According to PBEsol+DMFT, MnFeAgAl3 (space group I4/mmm) has a largest local d moment surviving at long times in the paramagnet of 1.937 μB, a largest instantaneous d-shell magnetic moment of 2.501 μB and a mass enhancement factor of 3.613.
At the PBEsol+DMFT level, Zr2NiAsP (space group P6_3/mmc, hexagonal) shows a largest local d moment surviving at long times in the paramagnet of 0.025 μB, a largest instantaneous d-shell magnetic moment of 0.967 μB and a mass enhancement factor of 1.024.
According to PBEsol+DMFT, a (100)-oriented surface of Y2Ni2Cu3 (space group C2/m, monoclinic) (4.4 Å thick film) has a largest local d moment surviving at long times in the paramagnet of 0.040 μB, a largest instantaneous d-shell magnetic moment of 0.982 μB and a mass enhancement factor of 1.137.
At the PBEsol+DMFT level, MoMnNi6 (space group P-6m2, hexagonal) shows a largest local d moment surviving at long times in the paramagnet of 3.613 μB and a largest instantaneous d-shell magnetic moment of 3.758 μB.